Calculated properties

Calculations on ZrSb in P213, cubic with optB88-vdW yield an average DOS within approximately ±0.2 eV of the Fermi level of 0.418 states/eV per atom.

With r2SCAN + spin-orbit coupling, we obtain for hole carriers in AlAuTe2 in Pccm, orthorhombic a highest power factor normalised by the relaxation time at 300 K of 7.7 ×10¹⁰ W/(m K² s), a highest power factor normalised by the relaxation time at 600 K of 21 ×10¹⁰ W/(m K² s) and a highest power factor normalised by the relaxation time at 900 K of 34 ×10¹⁰ W/(m K² s).

Calculations on PbSrRb2Cl6 in P21/c, monoclinic with hybrid DFT (HSE06) yield a theoretical E_gap of 5.41 eV.

Calculations on Cu2NiMg in P4/mmm, tetragonal with DFT (r2SCAN) yield a shear modulus of elasticity of 63.4 GPa, a Young's modulus of elasticity of 163 GPa, a Poisson ratio of 0.29, a theoretical density of 7.06 g/cm³, a bulk modulus under hydrostatic loading of 128 GPa and a universal anisotropy factor A_U of 1.2.

With DFT (r2SCAN), we obtain for InPdHfMg in F-43m, cubic an electron occupation of the 5d subshell per hafnium atom of 3.2, a hafnium 5d band centre (filled states only, Fermi level at zero) of -2.43 eV, an electron occupation of the 4d subshell per palladium atom of 9.3, a palladium 4d band centre (filled states only, Fermi level at zero) of -3.54 eV, an electron occupation of the 5s subshell per indium atom of 1.3 and an indium 5s band centre (filled states only, Fermi level at zero) of -6.49 eV.

Calculations on CuSmO2 in R-3m, rhombohedral with derived from HSE06, and from the study of self-trapping (r2SCAN, with the carrier's self-interaction removed), with any spin-orbit correction (remark: 4f levels left out) yield a theoretical band gap (including any spin-orbit correction) minus the self-trapped hole level depth of 2.85 eV.

Calculations on the (110) surface of Cs2ZrCl4Br2 in C2/m (12.7 Å film) with DFT (LDA) yield a surface IP of 6.13 eV.

Calculations on Al8ScY3 in P3m1, trigonal with DFT (r2SCAN) yield an electron occupation of the 4d subshell per yttrium atom of 2.2, an yttrium 4d band centre (filled states only, Fermi level at zero) of -1.85 eV, an electron occupation of the 3d subshell per scandium atom of 1.8, a scandium 3d band centre (filled states only, Fermi level at zero) of -1.30 eV, an electron occupation of the 3p subshell per aluminum atom of 2.3 and an aluminum 3p band centre (filled states only, Fermi level at zero) of -3.13 eV.